At the DFT (r2SCAN) level, Cl<sub>6</sub>K<sub>2</sub>NiV in P2<sub>1</sub>/c, #14 shows a volume of the conventional unit cell of 455.2 Å³, a number of formula units Z of 2 and a volume per atom of 22.76 Å³.
At the DFT (LDA) level, Se<sub>2</sub>TaTe<sub>2</sub>Zr in P3m1, #156 shows a volume of the conventional unit cell (Z = 1) of 142.5 Å³.
At the r²SCAN+rVV10 level, I<sub>6</sub>PdPu in C2/m, #12 shows a volume of the conventional unit cell (16 atoms) of 622.6 Å³ and a volume per atom of 38.91 Å³.
According to EAM (force field), Fe7Co in R-3m has a volume of the conventional unit cell (hexagonal axes) of 279.6 Å³ and a number of atoms in the cell of 24.
At the rVV10 level, PbTe<sub>2</sub>Zn in P6<sub>3</sub>mc, #186 shows a volume of the conventional unit cell of 274.3 Å³, a number of atoms in the cell of 8 and a volume per atom of 34.29 Å³.
At the MACE-MPA-0 (machine-learned potential) level, Mg<sub>3</sub>O<sub>5</sub>Zn<sub>2</sub> in C2/m, #12 shows a volume of the conventional unit cell of 197.2 Å³ and a number of formula units Z of 2.
According to r²SCAN+U, olivine-type CoLiO4P has a volume of the conventional unit cell (Z = 4) of 283.6 Å³ and a volume per atom of 10.13 Å³.
At the r²SCAN+rVV10 level, RbLi2BrCl2 in Immm shows a volume of the conventional unit cell of 286.9 Å³ and a number of atoms in the cell of 12.
According to rVV10, HfS<sub>6</sub>TiZr in Cm, #8 has a volume of the conventional unit cell of 393.3 Å³ and a number of atoms in the cell of 18.
At the r²SCAN+SOC level, BiPTl<sub>2</sub> in I-42d, #122 shows a volume of the conventional unit cell (16 atoms) of 539.3 Å³.
At the DFT (r2SCAN) level, AgCa<sub>3</sub>Sn<sub>3</sub> in C2/m, #12 shows a volume of the conventional unit cell (28 atoms) of 783.7 Å³.
At the vdW-DF-C09 level, Se<sub>6</sub>Sn<sub>2</sub>Te in C2/m, #12 shows a volume of the conventional unit cell of 479.6 Å³ and a number of atoms in the cell of 18.